Simulation summary

DFT-PBEsol gives ScNbO4 [I41/amd] a ΔEf of -3.0 eV per atom.
DFT (r2SCAN) gives Hf6NiGa2 [P-62m] a ΔEf of -0.4 eV per atom.
SCAN predicts that YPt2Al [R-3m] has a ΔEf of -1.4 eV per atom.
DFT (LDA) gives SnGeMoSiO6 [R3] (remark: doubtful: it includes the strain energy of another functional's geometry) a ΔEf of -2.0 eV per atom.
DFT (r2SCAN) gives CuCd2Zn3O6 [R3] a ΔEf of -1.2 eV per atom.
DFT (r2SCAN) predicts that CrFeAs2 [Pnnm] has a ΔEf of -0.2 eV per atom.
vdW-DF-cx predicts that skutterudite CeFe4P12 has a ΔEf of -0.8 eV per atom.
PET-OMat-S (machine-learned potential) predicts that Mg4ZrScFe2Rh8 [I4/mmm] has a ΔEf of -0.5 eV per atom.
DFT-PBEsol predicts that Pt5Zn3 [Cmmm] has a ΔEf of -0.4 eV per atom.
DFT (r2SCAN) predicts that BaPd2Ga2Al [Cmcm] has a ΔEf of -0.7 eV per atom.
DFT (r2SCAN) gives CuSi2 [Fm-3m] a ΔEf of 0.3 eV per atom.
DFT-PBEsol predicts that InSi2 [R-3m] has a ΔEf of 0.2 eV per atom.
DFT-PBEsol gives ScInCdSe3 [Cmcm] a ΔEf of -0.9 eV per atom.
r2SCAN+rVV10 predicts that LaRhBi2 [P4/nmm] has a ΔEf of -0.7 eV per atom.
PET-OMat-S (machine-learned potential) predicts that V3Cu [Cmmm] has a ΔEf of 0.0 eV per atom.
DFT (LDA) predicts that δ-NaAsSe2 has a ΔEf of -0.5 eV per atom.
MACE-MPA-0 (machine-learned potential) gives RbK3Cu4O4 [Imm2] a ΔEf of -1.1 eV per atom.
rVV10 predicts that a nanosheet of niobium disulfide (NbS2) [P-6m2] (layer count 1) has a ΔEf of -1.1 eV per atom.
DFT (LDA) predicts that CuIrAl4 [Pmmn] (2/2 SL) has a ΔEf of -0.4 eV per atom.
DFT (r2SCAN) predicts that Ca4Sb3 [I-43d] has a ΔEf of -1.2 eV per atom.
DFT (r2SCAN) predicts that TaW4Ir5 [P4/mmm] has a ΔEf of -0.4 eV per atom.
HSEsol gives KSbSe2 [P-1] a ΔEf of -0.8 eV per atom.
hybrid DFT (HSE06) gives NiRh5 [P-6m2] (remark: doubtful: it includes the strain energy of another functional's geometry) a ΔEf of 0.0 eV per atom.
DFT (r2SCAN) gives TcIr [P-6m2] a ΔEf of -0.2 eV per atom.